Calculated properties

compound, space group, system, method, remark, result
ZnO, -, H_{i}–Na_{Zn} pair, HSE06 hybrid DFT, a level of Na_Zn may be missing, "binding energy (Fermi level at the valence band maximum, energy cost of separating the pair) 0.98 eV; binding energy (Fermi level in the middle of the gap, energy cost of separating the pair) 0.98 eV; binding energy (Fermi level at the conduction band minimum, energy cost of separating the pair) 0.98 eV; binding energy (neutral defects, energy cost of separating the pair) 3.51 eV"
BaAl4S7, Pmn21, -, r2SCAN meta-GGA, -, electron–LO-phonon coupling constant αe 2.99; electron polaron stabilization energy 70 meV; polaron-renormalized electron effective mass 1.1 m_e; Fröhlich electron-phonon coupling parameter for holes 5.36; polaron binding energy for holes 129 meV; averaged LO-phonon energy ELO 22 meV